Computed values

According to PBEsol, CoPd2 (I4/mmm) has a cell volume (6 atoms) of 79.91 Å³.
According to HSE06, GdMn3V4O12 (Im-3, cubic) has a cell volume (Z = 2) of 409.2 Å³.
According to MACE-MPA-0+D3(BJ) (machine-learned potential), ScPS4 (P-1, triclinic) has a cell volume (Z = 2) of 251.1 Å³ and a volume per atom of 20.93 Å³.
At the r²SCAN level, In4B3N6P (R3m, rhombohedral) shows a cell volume (hexagonal axes) of 518.5 Å³ and a number of formula units Z of 3.
According to GFN1-xTB (tight binding), TiS (P-6m2, hexagonal) has a cell volume of 31.44 Å³, a number of atoms in the cell of 2 and a volume per atom of 15.72 Å³.
At the r²SCAN level, Y3Pt4Si4 (Immm, orthorhombic) shows a cell volume of 408.3 Å³ and a number of atoms in the cell of 22.
According to PBE, HfZrTi2N4 (Pmmm) has a cell volume (8 atoms) of 87.17 Å³ and a volume per atom of 10.90 Å³.
According to HSE06, RbLuHf2O6 (P-3m1) has a cell volume (10 atoms) of 133.2 Å³ and a volume per atom of 13.32 Å³.
According to PBEsol+D3, Sb4SiSe2S6 (R3m) has a cell volume (hexagonal axes) of 982.2 Å³ and a number of atoms in the cell of 39.
According to SCAN, Cr3Si-type Ta3Pt has a cell volume of 133.9 Å³ and a number of formula units Z of 2.
At the r²SCAN level, Hf3Co2CuInSb2 (Imm2) shows a cell volume of 337.0 Å³, a number of atoms in the cell of 18 and a volume per atom of 18.72 Å³.
At the r²SCAN level, Y3Nb3Ru10B4 (Amm2, orthorhombic) shows a cell volume of 566.4 Å³ and a number of atoms in the cell of 40.
At the PBEsol level, Cu3IrAl8 (Pm-3m, cubic) shows a cell volume (12 atoms) of 192.1 Å³.
At the LDA level, Ti2AlSn (I-4m2, tetragonal) shows a cell volume (8 atoms) of 134.3 Å³.
At the PET-OMat-S (machine-learned potential) level, Zn2SSe (R-3m) shows a cell volume (hexagonal axes) of 215.9 Å³ and a number of formula units Z of 3.
According to r²SCAN, SrPd2Zn2 (I4/mmm) has a cell volume of 394.0 Å³ and a number of atoms in the cell of 20.
At the LDA level, YVO4 (I41/amd) shows a cell volume (Z = 4) of 307.6 Å³.
At the r2SCAN+rVV10 level, Cs3InO3 (P2_1/c, monoclinic) shows a cell volume of 686.8 Å³ and a number of formula units Z of 4.
At the rev-vdW-DF2 level, PtWTe4 (R-3m) shows a cell volume (hexagonal axes, 18 atoms) of 475.6 Å³ and a volume per atom of 26.42 Å³.
At the r²SCAN level, Mg3B7O13S (I-4c2, tetragonal) shows a cell volume (Z = 4) of 875.5 Å³ and a volume per atom of 9.120 Å³.
According to r2SCAN+rVV10, K2S3 (Cmc2_1, orthorhombic) has a cell volume (Z = 4) of 526.6 Å³.
According to WC, B1 NaH has a cell volume of 110.7 Å³, a number of formula units Z of 4 and a volume per atom of 13.84 Å³.
At the r²SCAN level, CsIrPtSiAs (C222_1, orthorhombic) shows a cell volume of 484.8 Å³ and a number of atoms in the cell of 20.
At the r²SCAN level, Cd6PAs3 (R-3m, rhombohedral) shows a cell volume (hexagonal axes) of 761.4 Å³ and a number of formula units Z of 3.
At the PBEsol level, SiS2 (Fd-3m) shows a cell volume of 925.6 Å³ and a number of formula units Z of 8.
At the vdW-DF3-opt1 level, Ru2GeSi (P2_1, monoclinic) shows a cell volume of 109.5 Å³, a number of atoms in the cell of 8 and a volume per atom of 13.69 Å³.
At the LDA level, Hg4SeTe2S (Pm) shows a cell volume (8 atoms) of 239.4 Å³.
According to r²SCAN, Rb2ReCl6 (Fm-3m, cubic) (remark: not the ground state) has a cell volume (Z = 4) of 1013 Å³.
At the r²SCAN level, Nb4Cu3Hg2 (I4/mmm, tetragonal) shows a cell volume (Z = 2) of 307.4 Å³.
According to PBEsol, MgZnCd2O4 (Cmc21) has a cell volume of 443.7 Å³, a number of formula units Z of 4 and a volume per atom of 13.87 Å³.
According to r²SCAN, BaAl2Te2Se2 (Pnc2, orthorhombic) has a cell volume (14 atoms) of 458.1 Å³.
At the r²SCAN level, Al3N2As (I-4m2) shows a cell volume of 164.0 Å³, a number of atoms in the cell of 12 and a volume per atom of 13.66 Å³.